First-principles data

According to r2SCAN, Pd7InBi2Te2 (I4/mmm) has a ρλ product along the least favorable axis of 45.2 ×10⁻¹⁶ Ω m².